DFT results

Task: estimate the r2SCANh result for In16RuMo7O48 [Cmmm] (remark: the magnetic order is undecided).
Answer: magnetic moment 2.00 μB per formula unit

Q: What does OFR2 give for Pt8Ga2AlGe5 [Pm]?
A: The total spin moment is 0.00 μB per formula unit.

Q: What does HSE06 give for tetragonal perovskite potassium manganese fluoride [I4/mcm] (remark: not the ground state)?
A: The magnetic moment is 5.0 μB per formula unit.

Task: estimate the HSE06 result for alpha-lanthanum metaborate.
Answer: net magnetisation per formula unit 0.00 μB

Task: estimate the r2SCAN+rVV10 result for CuCoSe2Br4 [Cc].
Answer: net moment per formula unit 0.00 μB

Q: What does PBEsol give for BaPdPt2 [R-3m]?
A: The net magnetic moment is 0.00 μB/formula unit.

Q: What does r²SCAN give for La8CoPd2 [C2/m]?
A: The total magnetic moment is 0.83 μB/formula unit.

Q: What does r²SCAN give for YZr3Ir2 [Pmc21]?
A: The net magnetic moment is 0.00 μB per formula unit.

Q: What does r²SCAN give for chalcopyrite silver indium sulfide?
A: The total spin moment per formula unit is 0.00 μB.

Q: What does r2SCAN+D4 give for Nb7Se2 [I4/mmm]?
A: The net magnetic moment is 0.00 μB per formula unit.

Task: estimate the r2SCAN+rVV10 result for Ag2HgSnTe2Se2 [C2].
Answer: magnetic moment per formula unit 0.00 μB

Q: What does PBEsol give for MnCrTi2O6 [R3] (remark: not the ground state)?
A: The total magnetic moment per formula unit is 7.02 μB.

Task: estimate the PBEsol result for Pd2NiIn [Fm-3m].
Answer: total spin moment per formula unit 0.00 μB

Task: estimate the r²SCAN result for Gd2Mo2O7 [C2/m] (remark: another spin order may be lower).
Answer: net moment 13.98 μB/formula unit

Q: What does HSE06 give for In4AlAs5 [R3m]?
A: The net magnetic moment is 0.00 μB/formula unit.

Task: estimate the r²SCAN result for Y6Cu2In [Immm].
Answer: net moment 0.47 μB/formula unit